Calculated properties

* Rh5Ge (C2/m), +1.5% biaxial strain in the (001) plane: DFT (r2SCAN) longest distance from Ge to its first shell of neighbours 2.749 Å, strain normal to the (001) plane -1.095 %